Computed values

r²SCAN + spin-orbit coupling gives orthorhombic NbIrSi (Pnma, orthorhombic) (remark: The undoped crystal's own electrons and holes change the coefficient by 10 μV/K or more up to 10²¹ per cm³ at 300 K, up to 10²¹ at 600 K and up to 10²¹ at 900 K, and the second set's often at heavier doping and lower temperature too. Those values, of which some even have their sign reversed, hang on the overlap, and on giving electrons and holes the same relaxation time. HSE06 gives these bands no gap) a σ_cc/τ at zero doping and T = 300 K of 42 ×10¹⁸ per Ω m s, a σ_cc/τ at zero doping and T = 600 K of 42 ×10¹⁸ per Ω m s and a σ_cc/τ at zero doping and T = 900 K of 44 ×10¹⁸ per Ω m s. PET-MAD-S 1.6 (machine-learned potential) gives cubic Hf2MoPd (Fm-3m, cubic) a volume per atom of 17.9 Å³/atom. r2SCAN predicts that orthorhombic Sr2IrZn (Amm2, orthorhombic) has a reflectivity at 450 nm of 45 %, a reflectivity at 550 nm of 47 %, a reflectivity at 633 nm of 50 % and a reflectivity at 650 nm of 50 %. r2SCAN predicts that tetragonal Mg2Rh5ZnP2 (P4/mbm, tetragonal) has a lightness in the CIE L*a*b* color space of 78, a CIELAB red-green coordinate a* of 0.00, a b* value of 5 and a C* (CIELAB color) of 5. r2SCAN predicts that tetragonal Pt4Cu3Sb (I4/mmm, tetragonal) has a magnetic moment of 0.00 μB per atom. r2SCAN predicts that a neutral Ru vacancy defect in orthorhombic Y3Ru (Pnma, orthorhombic) (Ru-rich) has a defect formation enthalpy ΔH_f of 1.70 eV. r2SCAN predicts that Au2TiIn (Fm-3m) has a magnitude of the Ti spin magnetic moment with spin-orbit coupling of 0.53 μ_B. PBEsol gives cubic CsRbNaYCl6 (F-43m, cubic) (-2.4% equibiaxial strain in (001), other strain components zero) (remark: without LO-TO splitting) a top zone-centre optical mode of 308 cm-1. r²SCAN+rVV10 gives tetragonal CuGaTe2(110) on a cubic CdSe(110) substrate a valence-band offset (CuGaTe2 minus CdSe) of 1.26 eV. r2SCAN predicts that the (31-2) surface of YZr4N4 (C2/m) has a vacuum work function of 2.57 eV. r2SCAN gives In5P3As2 (Imm2) a lowest optical-branch frequency at the BZ center (negative for an imaginary mode) of 49.52 cm-1, an average κ_L at 300 K of 30.38 W/m·K and an average lattice thermal conductivity of the isotopically pure crystal at 300 K of 30.46 W/m·K. r2SCAN gives MgPt7As2 (I4/mmm) a partial DOS of Pt 5d states at E_F per eV and Pt atom of 0.34, a partial DOS of As 4s states at E_F per eV and As atom of 0.058 and a partial DOS of As 4p states at E_F per eV and As atom of 0.28. PBEsol predicts that Ag2CdSiS2Se2 (C2) (-1.6% biaxial strain in the (001) plane) has a volume per atom of 22.8 Å³/atom. r2SCAN gives LaRh2Bi (Pnma) a real part of the relative permittivity at 633 nm of -3.8 and an imaginary dielectric function ε_2(633 nm) of 15. r²SCAN+U gives trigonal BiFePtO6 (P-31c, trigonal) a root-mean-square displacement of Bi along one axis at 298 K of 0.059 Å, a root-mean-square displacement of Fe along one axis at 298 K of 0.067 Å, a root-mean-square displacement of Pt along one axis at 298 K of 0.052 Å and a root-mean-square displacement of O along one axis at 298 K of 0.080 Å. LDA predicts that RbAlPH (P63mc) (-3% biaxial strain in the (0001) plane) (remark: without LO-TO splitting) has a top zone-centre optical mode of 1695 cm-1. HSE06 gives orthorhombic CdPtSn2O6 (Cmmm, orthorhombic) a computed direct band gap of 1.47 eV, a computed fundamental gap including spin–orbit effects of 0.11 eV and a computed SOC-corrected minimum direct gap of 1.17 eV. r²SCAN with HSE06's shift gives amorphous indium-arsenic-selenium (15 at.% In, 45 at.% As and 40 at.% Se) (remark: a learned potential made the glass) an optical constant n at 1550 nm of 3.278. r²SCAN with HSE06 band edges predicts that a PtZn/AlGaAs2(001) Schottky junction (remark: this method failed its lab check) has an electron Schottky barrier of 0.87 eV and a hole Schottky barrier of 0.86 eV. r2SCAN gives HfNi4Pd (F-43m) a μ_Hf of -0.08 μ_B, a μ_Ni of 0.36 μ_B and a μ_Pd of 0.04 μ_B. LDA gives the rhombohedral Sc2SiSe (11-20) surface (R-3m, rhombohedral) (7.6 Å thin film) a density of electronic states g(E) within roughly 0.2 eV on either side of the Fermi level of 0.449 states/eV per atom. HSE06 predicts that Li incorporated on the Hg sublattice in monoclinic HgCd2Se3 (Cc, monoclinic) has an acceptor ionization energy (−/0) of 0.04 eV and an E_c − ε(−/0) of 0.90 eV. HSE06 + spin-orbit coupling predicts that conduction electrons in monoclinic NaY(PO4)F (C2/m, monoclinic) has a maximum PF/τ at 300 K of 2.9 ×10¹⁰ W/(m K² s), a maximum PF/τ at 600 K of 9.1 ×10¹⁰ W/(m K² s) and a maximum PF/τ at 900 K of 16 ×10¹⁰ W/(m K² s). HSE06 predicts that hexagonal Ba2MgCl6 (P-62m, hexagonal) has a computed E_g^dir of 4.839 eV. HSE06 predicts that the double perovskite Sr2InTaO6 (010) surface (outermost layer O, subsurface O and SrO, from the bulk band edges) has a surface ionisation energy of 7.59 eV. r2SCAN gives hexagonal CaPd2Al3 (P6/mmm, hexagonal) a reflectivity at 450 nm of 51 %, a reflectivity at 550 nm of 61 %, a reflectivity at 633 nm of 71 % and a reflectivity at 650 nm of 73 %. r²SCAN + spin-orbit coupling gives Mg5ZnN4 (Pmmn) a r2SCAN-calculated gap including spin-orbit effects of 1.42 eV. PBEsol predicts that monoclinic Cu3AgZn2Si2Te8 (C2, monoclinic) (+1% equibiaxial strain in (010), other strain components zero) has a median of the optical transition energies of 2.888 eV, a strain energy per atom of 1.906 meV per atom and an average in-plane normal stress (+ tensile, − compressive) of 1.162 GPa. r²SCAN+rVV10 predicts that orthorhombic K4H3Cl (Cmmm, orthorhombic) has an energy offset between the first and second valence bands of 0.06 eV. r2SCAN predicts that CsRbOsF6 (P312) has a magnetic moment of 0.22 μB per atom. r²SCAN+rVV10 gives Mg(0001)/C-terminated WC(0001) (tungsten carbide structure) a work of separation of 4.49 J/m², a metal–substrate work of adhesion W_a (not exceeding 2σ_metal) of 1.33 J/m², a θ_c of 0 deg and an interfacial distance of 1.32 Å. r2SCAN gives orthorhombic EuLu2O4 (Pnma, orthorhombic) a crystal density of 9.77 g cm⁻³, a decomposition energy (negative if stable) of -1 meV per atom and a cohesive energy E_c of 6.80 eV per atom.